r2SCAN meta-GGA predicts that MgIrGa (space group I4mm) (remark: doubtful: differences from other cells or methods may come from unequal k-meshes, smearings or other settings) has a lowest optical phonon at the zone centre (negative if imaginary) of 169.1 cm⁻¹.